In₆Ir [P4/mmm, #123] by r²SCAN → energy above hull 84 meV/atom, cohesive energy 3.16 eV/atom, states at Fermi level 0.42 per eV per atom, unenhanced Sommerfeld coefficient 7.00 mJ/(mol K²), density 8.68 g/cm³, formation energy with spin-orbit coupling -0.079 eV/atom
Pt₂Ni₆Cr [C2/m, #12] by r²SCAN → energy above hull 66 meV/atom, cohesive energy 4.83 eV/atom, states at Fermi level 0.94 per eV per atom, unenhanced Sommerfeld coefficient 19.89 mJ/(mol K²), density 12.21 g/cm³, formation energy with spin-orbit coupling -0.078 eV/atom
Ca2RhGa6 [C2/m] by r²SCAN → energy above hull 69 meV/atom, cohesive energy 3.50 eV/atom, states at Fermi level 0.24 per eV per atom, unenhanced Sommerfeld coefficient 5.13 mJ/(mol K²), density 5.93 g/cm³
Zn₂P₂S₆ [C2/m, #12] by r2SCAN+rVV10 → vibrational entropy (50 K) 29 J/(mol K), vibrational entropy (100 K) 89 J/(mol K), vibrational entropy (200 K) 196 J/(mol K), vibrational entropy (298 K) 276 J/(mol K), vibrational entropy (600 K) 436 J/(mol K), vibrational entropy (1000 K) 560 J/(mol K)
Mn₂NbHf [Fm3̄m, #225], (110)-oriented surface, 6.5 Å thick by PBEsol+DMFT → electronic heat capacity coefficient γ 44.72 mJ/(mol K²)
Sb₂O₅ [C2/c, #15] by r²SCAN → isochoric heat capacity (50 K) 14.0 J/(mol K), isochoric heat capacity (100 K) 45.5 J/(mol K), isochoric heat capacity (200 K) 96.6 J/(mol K), isochoric heat capacity (298 K) 126.0 J/(mol K), isochoric heat capacity (600 K) 158.9 J/(mol K), isochoric heat capacity (1000 K) 168.7 J/(mol K) [lab value: heat capacity = 117.7 J/(mol K)]
PtIrW₂ [Cmmm, #65] by r²SCAN → lowest optical phonon at the zone centre (negative if imaginary) 79.11 cm⁻¹, mean linear thermal expansion coefficient at 300 K 6.839 10⁻⁶/K, mean Grüneisen parameter at 300 K 2.615, heat capacity at constant pressure at 300 K 99.16 J/(mol K), entropy at 298.15 K 149.32 J/(mol K)
SnZnLa₂ [P4/mmm, #123] by r²SCAN → energy above hull 104 meV/atom, cohesive energy 3.74 eV/atom, states at Fermi level 0.60 per eV per atom, unenhanced Sommerfeld coefficient 5.60 mJ/(mol K²), density 6.63 g/cm³, formation energy with spin-orbit coupling -0.596 eV/atom
In₂Ca₃O₆ [Pmc2₁, #26] by r2SCAN, quasi-harmonic to first order, at constant pressure, with the electrons' part, if any → heat capacity at constant pressure at 300 K by r2SCAN 230 J/(mol K)
RuSrO₄ [I4₁/a, #88] by a learned potential, harmonic, on a structure that the potential relaxed and DFT didn't → ratio of the lowest phonon gap's upper edge to its lower (1 if there is no gap) by a learned potential 2, zero-point energy by a learned potential 59.9 meV per atom, vibrational entropy at 298 K by a learned potential 150.6 J/(mol K)
GaFe₄Nb [F4̄3m, #216] by r²SCAN → energy above hull 98 meV/atom, cohesive energy 4.71 eV/atom, states at Fermi level 0.44 per eV per atom, unenhanced Sommerfeld coefficient 6.24 mJ/(mol K²), density 8.17 g/cm³
CuHg2GaTe4 [I-42m] by r2SCAN+rVV10 → isochoric heat capacity (50 K) 102.4 J/(mol K), isochoric heat capacity (100 K) 159.2 J/(mol K), isochoric heat capacity (200 K) 188.0 J/(mol K), isochoric heat capacity (298 K) 194.4 J/(mol K), isochoric heat capacity (600 K) 198.4 J/(mol K), isochoric heat capacity (1000 K) 199.2 J/(mol K)
ZrCr₂O₈ [Pmn2₁, #31] by r²SCAN → isochoric heat capacity (50 K) 50 J/(mol K), isochoric heat capacity (100 K) 98 J/(mol K), isochoric heat capacity (200 K) 163 J/(mol K), isochoric heat capacity (298 K) 198 J/(mol K), isochoric heat capacity (600 K) 245 J/(mol K), isochoric heat capacity (1000 K) 263 J/(mol K)
Pt(SO4)2 [C2/m] by r2SCAN+rVV10 → vibrational entropy (100 K) 56 J/(mol K), vibrational entropy (200 K) 123 J/(mol K), vibrational entropy (298 K) 184 J/(mol K), vibrational entropy (600 K) 327 J/(mol K), vibrational entropy (1000 K) 453 J/(mol K)
Sr5IrAg [C2/c] by r²SCAN → energy above hull 78 meV/atom, cohesive energy 2.85 eV/atom, states at Fermi level 0.56 per eV per atom, unenhanced Sommerfeld coefficient 9.31 mJ/(mol K²), density 3.96 g/cm³, formation energy with spin-orbit coupling -0.120 eV/atom
Zn₃RhHf₄ [P4/mmm, #123] by r²SCAN → energy above hull 28 meV/atom, cohesive energy 4.81 eV/atom, states at Fermi level 0.38 per eV per atom, unenhanced Sommerfeld coefficient 7.20 mJ/(mol K²), density 11.99 g/cm³, formation energy with spin-orbit coupling -0.396 eV/atom
Li₂OHI [Pnma, #62] by r²SCAN → isochoric heat capacity (50 K) 26.5 J/(mol K), isochoric heat capacity (100 K) 45.0 J/(mol K), isochoric heat capacity (200 K) 73.5 J/(mol K), isochoric heat capacity (298 K) 90.0 J/(mol K), isochoric heat capacity (600 K) 108.0 J/(mol K), isochoric heat capacity (1000 K) 114.5 J/(mol K)
Sn₂Pt₃Mg₂ [R3m, #160] by r²SCAN → energy above hull 42 meV/atom, cohesive energy 4.56 eV/atom, states at Fermi level 0.38 per eV per atom, unenhanced Sommerfeld coefficient 6.23 mJ/(mol K²), density 11.19 g/cm³, formation energy with spin-orbit coupling -0.668 eV/atom
TaGaBa₄O₈ [Cmmm, #65] by r²SCAN → isochoric heat capacity (50 K) 70 J/(mol K), isochoric heat capacity (100 K) 157 J/(mol K), isochoric heat capacity (200 K) 252 J/(mol K), isochoric heat capacity (298 K) 294 J/(mol K), isochoric heat capacity (600 K) 333 J/(mol K), isochoric heat capacity (1000 K) 343 J/(mol K)
Ru₂MoV₈ [C2/m, #12] by r²SCAN → energy above hull 0.0 meV/atom, cohesive energy 5.34 eV/atom, states at Fermi level 0.59 per eV per atom, unenhanced Sommerfeld coefficient 15.3 mJ/(mol K²), density 7.96 g/cm³
PuCm₆O₁₂ [R3̄, #148] by r²SCAN → energy above hull 0.0 meV/atom, cohesive energy 6.58 eV/atom, states at Fermi level 0.39 per eV per atom, unenhanced Sommerfeld coefficient 1.12 ×10⁻⁴ k_B/K per atom, density 11.06 g/cm³, net moment 44 μB per formula unit
Fe₆SiGe [P4̄m2, #115], SL with (m, n) = (2, 2) by PBEsol+DMFT → electronic heat capacity coefficient γ 160.48 mJ/(mol K²)
Mg3NiSb [Pbam] by PET-OMat, harmonic, at constant volume, on a structure that the potential relaxed and DFT didn't → harmonic heat capacity at 298 K by a learned potential 117.5 J/(mol K)
Mn₃TlSe₅ [C2/m, #12] by r²SCAN → energy above hull 7 meV/atom, cohesive energy 3.44 eV/atom, states at Fermi level 0.40 per eV per atom, unenhanced Sommerfeld coefficient 8.55 mJ/(mol K²), density 6.15 g/cm³, formation energy with spin-orbit coupling -0.713 eV/atom